Compound; Space group; Functional; Result
Ir4GeSi3; Pm; DFT (PBEsol); "volume of the conventional unit cell 115.1 Å³; number of formula units Z 1"
α-V3S; -; r²SCAN+rVV10; "volume of the conventional unit cell (Z = 8) 396.8 Å³; volume per atom 12.40 Å³"